DFT results

| compound | symmetry | functional | result |
|---|---|---|---|
| CeSmHo2N4 | #10 | r2SCAN | net moment without the 4f moments of Sm and Ho 0.00 μB per formula unit |
| Al2CoSn | #194 | PBEsol | formation energy -0.1 eV/atom |